First-principles data

Within r2SCAN+rVV10, La4AgTe12 (space group Cm) is found to have a unit cell volume of 1099 Å³ and a number of atoms in the cell of 34. Within r2SCAN meta-GGA, Bi$_3$AsSe$_3$ (space group R3m) is found to have a unit cell volume (hexagonal axes) of 624.3 Å³ and a number of atoms in the cell of 21. Within r2SCAN meta-GGA, BaLaAuSi3 (space group Fmmm) is found to have a unit cell volume (48 atoms) of 1159 Å³. HfNi$_2$ZnAl$_4$ (space group I4/mmm) was studied in r2SCAN meta-GGA, where its unit cell volume (Z = 2) equals 227.0 Å³. LaNbO4 (space group P-4m2) was studied in DFT (PBEsol), where its unit cell volume (Z = 1) equals 74.07 Å³. Within r2SCAN meta-GGA, ScIr$_2$Ga$_3$ (space group Cmcm) is found to have a unit cell volume of 397.0 Å³ and a number of atoms in the cell of 24. Ga$_2$SiO$_3$ (space group Pnma) was studied in r2SCAN meta-GGA, where its unit cell volume (24 atoms) equals 386.9 Å³ and its volume per atom equals 16.12 Å³. Within PET-OMat-S+D3(BJ) (machine-learned potential), GaNbO$_4$ (space group Cmmm) is found to have a unit cell volume of 134.7 Å³ and a number of atoms in the cell of 12. K$_2$SrCdCl$_6$ (space group Fm-3m) was studied in DFT (PBEsol), where its unit cell volume (40 atoms) equals 1231 Å³. Within r2SCAN meta-GGA, SrMg$_2$O$_3$ (space group Immm) is found to have a unit cell volume of 146.5 Å³ and a number of atoms in the cell of 12. Within MACE-MPA-0 (machine-learned potential), Mo$_3$Ir$_4$Co (space group Cmm2) is found to have a unit cell volume (16 atoms) of 231.8 Å³. ZnTiO$_3$ (space group P-1) was studied in DFT (PBEsol), where its unit cell volume (Z = 2) equals 140.8 Å³ and its volume per atom equals 14.08 Å³. Pd$_2$B (space group Pnnm) was studied in r2SCAN meta-GGA, where its unit cell volume equals 76.08 Å³ and its number of formula units Z equals 2. Within r2SCAN meta-GGA, NbB (space group Pnma) is found to have a unit cell volume (8 atoms) of 91.52 Å³. ScTiN2 (space group P4/mmm) was studied in DFT (PBEsol), where its unit cell volume equals 40.61 Å³, its number of formula units Z equals 1 and its volume per atom equals 10.15 Å³. Ti$_2$Cr$_2$C$_3$N (space group R-3m) was studied in DFT (PBEsol), where its unit cell volume (hexagonal axes) equals 212.0 Å³ and its number of atoms in the cell equals 24. MgNb2Co3Sb3 (space group Cc) was studied in DFT (PBE), where its unit cell volume equals 641.2 Å³, its number of atoms in the cell equals 36 and its volume per atom equals 17.81 Å³. Within DFT (PBE), Co$_4$Ni$_2$PtCu$_5$ (space group Pmm2) is found to have a unit cell volume of 142.2 Å³ and a number of atoms in the cell of 12. LaAgSeSO$_8$ (space group P3m1) was studied in r2SCAN meta-GGA, where its unit cell volume equals 189.2 Å³, its number of formula units Z equals 1 and its volume per atom equals 15.76 Å³. Na20Ag3BiGe8Se28 (space group P2) was studied in HSEsol, where its unit cell volume (Z = 1) equals 1517 Å³. Within MACE-MPA-0 (machine-learned potential), AlB2-type ScB$_2$ is found to have a unit cell volume (3 atoms) of 30.07 Å³. Fe2PtH (space group I4mm) was studied in r2SCAN meta-GGA, where its unit cell volume equals 83.84 Å³ and its number of formula units Z equals 2. VNi (space group I4$_1$/amd) was studied in r2SCAN meta-GGA, where its unit cell volume (8 atoms) equals 95.69 Å³. CuGe$_2$P$_2$ (space group I-4) was studied in DFT (PBEsol), where its unit cell volume equals 387.8 Å³ and its number of atoms in the cell equals 20. Nb$_3$S$_2$ (space group I4/mmm) was studied in GFN1-xTB (tight binding) (remark: doubtful: it relaxed to a cell whose proportions differ from the given one's by over 8%), where its unit cell volume (Z = 2) equals 164.9 Å³ and its volume per atom equals 16.49 Å³. SrRu$_2$SiAs (space group I4mm) was studied in HSE06 hybrid DFT, where its unit cell volume equals 184.5 Å³ and its number of formula units Z equals 2. GdHf$_{16}$Ta(CN$_2$)$_9$N$_{18}$ (space group P3m1) was studied in r2SCAN meta-GGA, where its unit cell volume equals 778.7 Å³, its number of atoms in the cell equals 63 and its volume per atom equals 12.36 Å³. Be$_{12}$Ta (space group I4/mmm) was studied in DFT (PBEsol), where its unit cell volume (26 atoms) equals 222.0 Å³. Within r2SCAN+U, Nb$_2$VO$_5$ (space group Cc) is found to have a unit cell volume of 374.4 Å³ and a number of atoms in the cell of 32. Sr$_2$PtO$_4$ (space group Cmmm) was studied in HSE06 hybrid DFT, where its unit cell volume (Z = 2) equals 234.4 Å³. Tl2BiP2S7 (space group C2/c) was studied in PBE0, where its unit cell volume equals 2648 Å³ and its number of formula units Z equals 8. BaGeF$_6$ (space group Fm-3m) was studied in DFT-LDA, where its unit cell volume (Z = 4) equals 637.8 Å³ and its volume per atom equals 19.93 Å³.